{"compound": "SnWO5", "space_group": "Pmn2_1", "method": "PET-OMat-S (machine-learned potential)", "remark": "doubtful", "cell volume (Z = 2) [Å³]": 203.9}
{"compound": "CsYbBr3", "space_group": "Pm-3m", "method": "HSE06", "remark": "doubtful: two programs disagree under PBEsol", "volume of the conventional unit cell [Å³]": 184.4, "number of formula units Z": 1}
{"compound": "LaSc4Au5", "space_group": "P4/mmm", "method": "r2SCAN", "volume of the conventional unit cell (Z = 1) [Å³]": 205.9}
{"compound": "calcium nitride fluoride", "space_group": "Fd-3m", "method": "PBEsol", "cell volume V (64 atoms) [Å³]": 966.3}
{"compound": "MnFe2", "space_group": "Fmmm", "method": "PET-OMat-S (machine-learned potential)", "cell volume (12 atoms) [Å³]": 134.8}
{"compound": "MoPI", "space_group": "P-6m2", "method": "rev-vdW-DF2", "unit cell volume [Å³]": 145.9, "number of atoms in the cell": 6, "volume per atom [Å³]": 24.32}
{"compound": "BaZnCu", "space_group": "P-6m2", "method": "BLYP", "unit cell volume [Å³]": 81.41, "number of atoms in the cell": 3}
{"compound": "fcc platinum", "method": "PBEsol", "volume of the conventional unit cell (4 atoms) [Å³]": 59.89}
{"compound": "MgYAu2Zn2", "space_group": "P-3m1", "method": "vdW-DF-C09", "volume of the unit cell (Z = 1) [Å³]": 109.2, "volume per atom [Å³]": 18.20}
{"compound": "rock-salt nickelous oxide", "method": "LAK", "remark": "not the ground state; doubtful", "cell volume V [Å³]": 76.24, "number of atoms in the cell": 8}
{"compound": "FeHf2Ta3O12", "space_group": "I-4m2", "method": "PBE", "volume of the unit cell (36 atoms) [Å³]": 492.1, "volume per atom [Å³]": 13.67}
{"compound": "ScSbO3", "space_group": "R3m", "method": "vdW-DF-C09", "volume of the conventional unit cell (hexagonal axes) [Å³]": 216.4, "number of formula units Z": 3, "volume per atom [Å³]": 14.43}